DFT results

At the r2SCAN+U level, Li2PbW3O12 (C2/c) shows a unit cell volume of 863.3 Å³, a number of atoms in the cell of 72 and a volume per atom of 11.99 Å³.
At the DFT-r2SCAN level, Mn2CoPt9 (P4/mmm) shows a volume of the unit cell (12 atoms) of 177.6 Å³.
According to rSCAN, tetragonal VAu2AgSe4 (P-42m) has a unit cell volume (Z = 1) of 225.0 Å³.
At the SCAN level, Ir3Ge7-type trimolybdenum heptaantimonide shows a volume of the unit cell (Z = 4) of 873.6 Å³.